Calculated properties

Crystal; Symmetry; Functional; Remark; Result
B2 iron monosilicide; -; r2SCAN+rVV10; -; volume per atom 10.1 Å³/atom
Mg2ZrTaN4; P2/m; PBEsol; -; volume per atom 10.8 Å³/atom
K3HoOs2O9; P-3m1; r2SCAN; -; E_form -1.93 eV/atom
Ca₄IrO₆; R3̄c; r2SCAN; the magnetic order is undecided; net spin moment 0.09 μB per atom